At the revPBE+D3 level, rhombohedral Ir$_{3}$La (No. 166) shows a V/N of 18.1 A^3/atom.
According to DFT (r2SCAN), Nb2S (P4/nmm) has a V/N of 17.6 A^3/atom.
According to DFT (PBEsol), tetragonal Ga$_{2}$ZnLaGe (No. 107) has a V/N of 19.6 A^3/atom.
At the DFT (r2SCAN) level, In6AlGaSb8 (Amm2) shows a V/N of 33.6 A^3/atom.
At the vdW-DF2 level, BeCu2GeTe4 (I-42m) shows a V/N of 29.0 A^3/atom.
According to DFT (r2SCAN), monoclinic Bi$_{4}$InCuBa$_{4}$ (No. 8) has a V/N of 40.0 A^3/atom.
According to DFT (r2SCAN), triclinic IrBaO$_{4}$ (No. 1) has a V/N of 14.5 A^3/atom.
At the r²SCAN+rVV10 level, cubic ordered Mg$_{0.75}$Cd$_{0.25}$S (No. 215) shows a V/N of 23.0 A^3/atom.
According to r²SCAN+U, TiGeVO6 (P42nm) has a V/N of 9.9 A^3/atom.
At the DFT (r2SCAN) level, monoclinic ordered Hf$_{0.5}$Ti$_{0.5}$O$_{2}$ (No. 14) shows a V/N of 11.3 A^3/atom.
At the r²SCAN+U level, CaCu3(P2O7)2 (P21/c) shows a V/N of 11.2 A^3/atom.
At the r²SCAN+rVV10 level, orthorhombic BiSnIn (No. 62) shows a V/N of 29.1 A^3/atom.